DFT results

Formula	Symmetry	System	Method	Result
BaGd₂Se₄	Pnma, #62	-	r2SCAN+rVV10	phonon entropy at 50 K 42.7 J/(mol K); phonon entropy at 100 K 118.3 J/(mol K); phonon entropy at 200 K 224.0 J/(mol K); phonon entropy at 298 K 290.5 J/(mol K); phonon entropy at 600 K 410.9 J/(mol K); phonon entropy at 1000 K 499.8 J/(mol K)
Al₄NiPtRu₂	R3̄m, #166	-	r²SCAN	convex hull distance ΔE_hull 46 meV/atom; cohesive energy (E_coh) 5.51 eV atom⁻¹; density of states at the Fermi level 0.37 per eV per atom; unrenormalized Sommerfeld coefficient γ0 7.04 mJ/(mol K²); density ρ 8.98 g/cm3; E_form (SOC) -0.842 eV atom⁻¹
Pt₂RuZr	P4/mmm, #123	-	r²SCAN	convex hull distance ΔE_hull 27 meV/atom; cohesive energy (E_coh) 6.68 eV atom⁻¹; density of states at the Fermi level 0.62 per eV per atom; unrenormalized Sommerfeld coefficient γ0 5.84 mJ/(mol K²); density ρ 15.31 g/cm3; E_form (SOC) -0.828 eV atom⁻¹
Al₃Ca₃MnSi₂	P6̄2m, #189	-	r²SCAN	convex hull distance ΔE_hull 66 meV/atom; cohesive energy (E_coh) 3.69 eV atom⁻¹; density of states at the Fermi level 0.28 per eV per atom; unrenormalized Sommerfeld coefficient γ0 6.03 mJ/(mol K²); density ρ 2.81 g/cm3
V4AuC2Sb	P-6m2	-	r²SCAN	convex hull distance ΔE_hull 111 meV/atom; cohesive energy (E_coh) 5.34 eV atom⁻¹; density of states at the Fermi level 0.56 per eV per atom; unrenormalized Sommerfeld coefficient γ0 10.56 mJ/(mol K²); density ρ 8.73 g/cm3; E_form (SOC) -0.363 eV atom⁻¹
Cr₂LiNa₃S₆	C2/m, #12	-	r²SCAN	convex hull distance ΔE_hull 118 meV/atom; cohesive energy (E_coh) 3.55 eV atom⁻¹; density of states at the Fermi level 0.34 per eV per atom; unrenormalized Sommerfeld coefficient γ0 9.7 mJ/(mol K²); density ρ 2.85 g/cm3
Ba₂In₂Sr	P3̄m1, #164	-	r²SCAN	convex hull distance ΔE_hull 54 meV/atom; cohesive energy (E_coh) 2.57 eV atom⁻¹; density of states at the Fermi level 0.27 per eV per atom; unrenormalized Sommerfeld coefficient γ0 3.15 mJ/(mol K²); density ρ 4.56 g/cm3
Ba₆MgZn₅	Cmmm, #65	-	r²SCAN	convex hull distance ΔE_hull 42 meV/atom; cohesive energy (E_coh) 1.91 eV atom⁻¹; density of states at the Fermi level 0.74 per eV per atom; unrenormalized Sommerfeld coefficient γ0 20.9 mJ/(mol K²); density ρ 4.63 g/cm3
Ag₂F₅Hg	C2/c, #15	-	r²SCAN	convex hull distance ΔE_hull 29 meV/atom; cohesive energy (E_coh) 2.69 eV atom⁻¹; density of states at the Fermi level 0.11 per eV per atom; unrenormalized Sommerfeld coefficient γ0 2.08 mJ/(mol K²); density ρ 7.05 g/cm3; E_form (SOC) -1.364 eV atom⁻¹
Zn2NiO4	Imma	-	r2SCAN+U	convex hull distance ΔE_hull 75 meV/atom; density of states at the Fermi level 0.28 per eV per atom; unrenormalized Sommerfeld coefficient γ0 4.62 mJ/(mol K²); density ρ 5.94 g/cm3
BaNa₂O₄Ti	I4̄2m, #121	-	r²SCAN	phonon entropy at 50 K 19.2 J/(mol K); phonon entropy at 100 K 60.0 J/(mol K); phonon entropy at 200 K 136.8 J/(mol K); phonon entropy at 298 K 196.8 J/(mol K); phonon entropy at 600 K 320.0 J/(mol K); phonon entropy at 1000 K 418.4 J/(mol K)
AlC₂Cr₂Ti	P6₃/mmc, #194	+2% uniaxial strain along [0001]	PBEsol+DMFT	electronic specific heat coefficient 17.880 mJ/(mol K²)